Simulation summary

| Formula | Symmetry | System | experiment | Functional | Remark | Result |
|---|---|---|---|---|---|---|
| MoTe2 on MoSe2 | - | - | - | HSE06 with r²SCAN's spin-orbit shift | - | calculated band gap of MoSe2 1.79 eV; calculated band gap of MoTe2 1.37 eV |
| hexagonal PtIn | P6_3/mmc | - | - | r2SCAN meta-GGA | - | volumetric mass density 12.66 g cm⁻³; cohesive energy per atom 4.67 eV/atom; DOS(EF) 0.299 per eV per atom |
| cubic Sr6SnO8 | Fm-3m | native Sn interstitial (Sn_i) | - | r²SCAN with HSE06 band edges | further charges may be stable | zero-phonon line energy E_ZPL for capture of an electron by the defect with charge +3 2.31 eV; reorganization energy for electron capture by the q = +3 defect 0.93 eV; average vibrational quantum for electron capture by a centre of charge +3 50 meV; lower bound to the Huang-Rhys S factor for electron capture at a centre in charge state +3 18.5; classical electron capture barrier ΔEb (initial charge +3) 0.51 eV; emission peak energy for radiative electron capture in charge state +3 1.38 eV |
| orthorhombic La3IrAg2 | Cmmm | - | - | r2SCAN meta-GGA | - | reflectance at 450 nm 49 %; reflectance at 550 nm 52 %; reflectance at 633 nm 49 %; reflectance at 650 nm 49 % |
| orthorhombic CsTmZnTe3 | Cmcm | Zn antisite on the Tm site (Zn_Tm) | - | r²SCAN+rVV10 with HSE06 band edges | further charges may be stable | emission FWHM at 300 K for electron capture in charge state 0 0.30 eV |
| triclinic C11H13Cl2N3OPt | P-1 | - | - | r²SCAN+rVV10 | - | mean Bader charge on nitrogen atoms -0.92 e; mean Bader charge on hydrogen atoms 0.12 e; mean Bader charge on platinum atoms 0.75 e; mean Bader charge on carbon atoms 0.25 e; mean Bader charge on oxygen atoms -1.23 e; mean Bader charge on chlorine atoms -0.55 e |
| BaMnGa3 | Pm-3m | - | - | SCAN | - | calculated band gap 0.00 eV |
| TiP-type HfAs | P63/mmc | +2% biaxial strain in the (0001) plane | - | DFT-LDA | - | density of electronic states g(E) within roughly 0.2 eV on either side of the Fermi level 0.297 states/eV per atom; E(ε) − E(0) 8.301 meV atom⁻¹; mean biaxial stress (tension positive) 3.607 GPa |
| orthorhombic Y2GeSi2 | Immm | - | - | r2SCAN meta-GGA | - | real relative permittivity (n² − k²) at 633 nm -0.29; ε″(633 nm) 22 |
| niobium iron antimonide half-Heusler | - | - | - | revPBE+D3 | - | compression modulus 186 GPa |
| orthorhombic BaCu2O4 | Pnma | - | - | r2SCAN meta-GGA | - | volumetric mass density 4.97 g cm⁻³; E_hull (compound itself excluded from the hull) 33 meV atom⁻¹; cohesive energy per atom 4.44 eV/atom |
| rhombohedral NaSmSe2 | R-3m | holes | - | HSE06 hybrid DFT | - | Seebeck coefficient (1e+18 cm⁻³ doping, 900 K) 746 uV/K; Seebeck coefficient (1e+19 cm⁻³ doping, 900 K) 548 uV/K; Seebeck coefficient (1e+20 cm⁻³ doping, 900 K) 351 uV/K; Seebeck coefficient (1e+21 cm⁻³ doping, 900 K) 162 uV/K |
| stannite-type CZTSe | - | on the r2SCAN structure | Cu2ZnSnSe4 (tetragonal, I-4): band gap 1.0 eV | HSE06 hybrid DFT | - | calculated band gap 0.58 eV |
| La2Ag3Zn4Al | P-4m2 | - | - | r2SCAN meta-GGA | - | unscreened Drude ħω_p 4.28 eV; minimum unscreened plasma energy over polarizations 3.08 eV; ħω of the lowest plasmon 11.51 eV; plasmonic quality factor −ε1/ε2 at 633 nm 0.50; absorptance averaged over the solar spectrum in the opaque limit 32 %; light transmittance τv of a 10 nm layer 32 % |
| orthorhombic Li2GeSSe2 | Imm2 | - | - | HSEsol | - | CBM effective mass 0.37 m_0 |
| orthorhombic Al4GeHfO10 | Amm2 | at 2.5 GPa | - | PET-MAD-S 1.6 (machine-learned potential) | - | lowest zone-center optical phonon frequency (negative if imaginary) 125.4 cm⁻¹ |
| monoclinic Ca3CoO6 | C2 | - | - | r²SCAN+U shifted to the HSE06 gap | - | calculated absorption onset energy minus bandgap 0.02 eV; threshold energy for direct absorption of 10 per micrometer 1.83 eV; α_dir(589 nm) 23 per μm; ideal PCE at 0.5 μm absorber thickness (direct transitions only) 30.5 % |
| hexagonal Pd6Ge2As | P-62m | - | - | r2SCAN meta-GGA | - | electric field gradient Vzz at Ge 8.30 ×10²¹ V/m²; EFG asymmetry parameter η at the Ge site 0.00; magnitude of e²qQ/h at the Ge site 39.4 MHz; maximum germanium nuclear quadrupole resonance (NQR) frequency 6.56 MHz; electric field gradient Vzz at As -1.25 ×10²¹ V/m²; EFG asymmetry parameter η at the As site 0.00 |
| amorphous Al88Si12 oxynitride with 50% N | - | - | - | r²SCAN+rVV10 | a learned potential made the glass | constant-volume specific heat (harmonic approximation, 500 K) 1.00 J/(g K); constant-volume specific heat (harmonic approximation, 600 K) 1.06 J/(g K) |
| C8H12Ag2FeN4O2S2 | P21/c | - | - | r²SCAN+rVV10 | - | dNN(C–H) 1.09 Å; dNN(C–N) 1.16 Å; dNN(O–S) 1.54 Å; dNN(Fe–N) 1.89 Å; dNN(Ag–C) 2.03 Å |
| tetragonal IrPtAg3Al5 | P4mm | - | - | MACE-MPA-0 (machine-learned potential) | - | Hill-averaged shear modulus GH 26.61 GPa; Young's modulus (Voigt–Reuss–Hill average) 73.50 GPa; single-crystal elastic constant C11 162.0 GPa; single-crystal elastic constant C12 77.82 GPa; single-crystal elastic constant C13 88.55 GPa; single-crystal elastic constant C33 110.5 GPa |
| C2H10N2O5 | P21212 | +2.4% biaxial strain in the (100) plane, other dimensions held | - | HLE17 | - | calculated band gap 4.15 eV |
| trigonal Zn3SSe2 | P3m1 | - | - | r2SCAN meta-GGA | - | calculated band gap 1.97 eV |
| Zr4TiTe8 | R-3m | - | - | r²SCAN+rVV10 | - | 4d-projected local density of states at the Fermi level per eV per zirconium atom 0.83; 3d-projected local density of states at the Fermi level per eV per titanium atom 1.36; 5s-projected local density of states at the Fermi level per eV per tellurium atom 0.007; 5p-projected local density of states at the Fermi level per eV per tellurium atom 0.10 |